According to r²SCAN, O₄SiTi (P6₃mc, No. 186) has an atomic volume of 20.5 Å³ per atom.
According to HSE06, GeS (P2₁/m, No. 11) (carriers: electrons) has a me* (HSE06, lightest direction) of 0.11 m_e, an effective mass m* of electrons along the axis of largest mass from the HSE06 hybrid functional of 1.85 m_e, an assured electron density-of-states effective mass (HSE06) of 0.30 m_e, an electron Fermi-surface complexity factor calculated with the HSE06 hybrid functional of 2.1, an assured electron complexity factor (HSE06) of 2.1 and a minimum same-k energy spacing from the lowest conduction band to the next near the conduction band minimum in HSE06 of 1.21 eV.
According to HSE06, electrons in SmCdGa (P-62m) has an absolute Seebeck coefficient S(T = 600 K) at doping level N = 1e+18 cm⁻³ of -23 μV/K, an absolute Seebeck coefficient S(T = 600 K) at doping level N = 1e+19 cm⁻³ of -23 μV/K, an absolute Seebeck coefficient S(T = 600 K) at doping level N = 1e+20 cm⁻³ of -23 μV/K and an absolute Seebeck coefficient S(T = 600 K) at doping level N = 1e+21 cm⁻³ of -26 μV/K.
At the r²SCAN level, Bi₆O₂₀P₄Sr (P1̄, No. 2) (at 300 K) shows a lattice thermal conductivity of 1.1 W/m-K, an isotope-pure lattice thermal conductivity (LTC) of 1.1 W/m-K, a lattice thermal conductivity at a grain size of 100 nm of 0.98 W/m-K, a lattice thermal diffusivity of 0.50 mm²/s, a heat capacity at constant volume (Cv) of 2.19 MJ/(m³ K) and a specific-heat-weighted anharmonic phonon linewidth in percent of frequency of 4.1.
According to LDA, skippenite (Bi₂Se₂Te) (+1.2% uniaxial strain along [0001]) has a strong optical absorption onset E_onset at 10 μm⁻¹ of 1.221 eV, a reflectance at 589 nm of 61.70 %, a refractive index at 589 nm of 5.467, an extinction coefficient at 589 nm of 3.909, a refractive index at 193 nm of 1.022 and an extinction coefficient at 193 nm of 1.199.
At the r²SCAN level, CuFeLaNi₃ (P6̄m2, No. 187) shows an unscreened plasma frequency of 4.00 eV, a root-mean-square Fermi velocity of 3.80 ×10⁵ m/s, a product of electrical resistivity ρ and carrier mean free path λ of 12.9 ×10⁻¹⁶ Ω m², a minimum unscreened plasma frequency of 3.31 eV, a maximum Drude plasma frequency of 5.11 eV and a best-axis ρλ of 7.95 ×10⁻¹⁶ Ω m².
According to r2SCAN+U, FeNi₂O₁₂P₃Sr (Imma, No. 74) (remark: without LO-TO splitting) has a highest-frequency Γ mode without LO–TO splitting of 1114 1/cm.
At the r²SCAN level, Lu3InS6 (R3) shows an atomic volume of 23.4 Å³ per atom.
According to r2SCAN+U, SrNiCoF6 (P-31c) has a Sr-projected ⟨ωph⟩ of 138 1/cm, a Ni-projected ⟨ωph⟩ of 236 1/cm, a Co-projected ⟨ωph⟩ of 220 1/cm and a F-projected ⟨ωph⟩ of 279 1/cm.
According to r2SCAN+U, AsCrO₆V (P4₂nm, No. 102) has a V quadrupolar coupling constant CQ (absolute value) of 11.9 MHz, a highest-frequency V NQR line of 2.55 MHz, a zz component of the As electric-field-gradient tensor in its principal axis system of 1.25 ×10²¹ V/m², an EFG asymmetry parameter η at the As site of 0.40, an As quadrupolar coupling constant CQ (absolute value) of 9.39 MHz and a highest-frequency As NQR line of 4.82 MHz.
According to r²SCAN, Sc on Hf's site next to Y on Hf's site in HfZrO4 (Pc) (an ordered alloy) (remark: the host may rearrange around Sc_Hf–Y_Hf(+1); the host may rearrange around Sc_Hf(+1)) has an E_bind (Sc_Hf⁺ + Y_Hf⁰ ⇌ (Sc_Hf-Y_Hf)⁺, positive if bound) of 0.12 eV.
According to LDA, a Pb_In center in Hf₅In₂ (P1̄, No. 2) (1 in 8) (remark: doubtful: it includes the strain energy of another functional's geometry) has an energy of substitution of 0.35 eV.
At the DD-RSH-CAM level, Cu2HgBrCl2I (P1) (+0.8% biaxial strain in the (001) plane) shows a calculated min. direct gap of 2.850 eV.
According to HSE06, with r2SCAN's spin-orbit correction, PtS₃Si (C2/m, No. 12) (wavelength: 355, thickness: 2000, diameter: 50, bias: 3, gap: HSE06, bands: semilocal) has a calculated absorber energy bandgap (Eg) in the photodiode of 2.65 eV.
At the r2SCAN+rVV10 level, C₁₂H₁₈Cu₄I₄N₄ (P1̄, No. 2) shows a C45 of -3.9 GPa, a C46 of 6.1 GPa and a C56 of -3.7 GPa.
According to HISS, CS2 (P42/mnm) (at 4 GPa) has an average electron effective mass of 0.70 m_e.
According to Meep, on r2SCAN, B₂Ir₂Nb (Cc, No. 9) has a photomask dense-line image contrast of 95.3 % and a two-pitch best-focus delta of the mask of 5.3 nm.
At the r2SCAN+rVV10 level, BaBiNa₃Sb₂Sr₂ (Amm2, No. 38) shows a me* (DOS) of 0.51 m_e, an effective DOS Nc (T = 300 K) of 9.1e+18 cm^-3, an energy separation to the next conduction band of 0.06 eV, an effective mass (holes) of 0.54 m_e, a mh* (DOS) of 0.75 m_e and an effective density of states in the valence band at 300 K of 1.6e+19 cm^-3.
At the r²SCAN level, BInIr₂ (Imm2, No. 44) (remark: metallic, and in good metals electrons carry most of the heat) shows a bulk modulus divided by modulus of rigidity of 2.57, a longitudinal speed of sound of 4.78 km/s, a shear wave velocity of 2.42 km/s, a mean sound velocity vm of 2.71 km/s, a θD of 334 K and a minimum lattice thermal conductivity of 0.91 W/m-K.
According to r2SCAN+rVV10, TlBaPSe4 (P21/m) has a zz component of the Tl electric-field-gradient tensor in its principal axis system of -3.46 ×10²¹ V/m², an EFG asymmetry parameter η at the Tl site of 0.82, a zz component of the Ba electric-field-gradient tensor in its principal axis system of -6.04 ×10²¹ V/m², an EFG asymmetry parameter η at the Ba site of 0.05, a Ba quadrupolar coupling constant CQ (absolute value) of 34.5 MHz and a highest-frequency Ba NQR line of 17.2 MHz.
According to r2SCAN+U, NiCm₂SnO₆ (P2₁/c, No. 14) has a maximum spin moment within an atomic sphere of 6.38 μ_B, an avg. spin splitting (VBM − 1 eV to VBM) of 0.012 eV and an average spin splitting in the lowest 1 eV of unoccupied states of 0.007 eV.
According to HSE06, Cs₃H₅Hg (I4/mcm, No. 140) has a calculated energy band gap of 3.70 eV.
At the r2SCAN+rVV10 level, C₁₃H₁₇ClN₂O (P1̄, No. 2) shows a C45 of -0.7 GPa, a C46 of -0.1 GPa and a C56 of 0.4 GPa.
According to r2SCAN+SOC, mobile electrons in CGaSc₃ (Pm3̄m, No. 221) (remark: The undoped crystal's own electrons and holes change the coefficient by 10 μV/K or more up to 10²⁰ per cm³ at 300 K, up to 10²⁰ at 600 K and up to 10²¹ at 900 K, and the second set's often at heavier doping and lower temperature too. Those values hang on the overlap, and on giving electrons and holes the same relaxation time. r2SCAN can close a real gap. HSE06 gives these bands no gap) has an absolute Seebeck coefficient S(T = 600 K) at doping level N = 1e+18 cm⁻³ of -22 μV/K, an absolute Seebeck coefficient S(T = 600 K) at doping level N = 1e+19 cm⁻³ of -24 μV/K, an absolute Seebeck coefficient S(T = 600 K) at doping level N = 1e+20 cm⁻³ of -45 μV/K and an absolute Seebeck coefficient S(T = 600 K) at doping level N = 1e+21 cm⁻³ of -78 μV/K.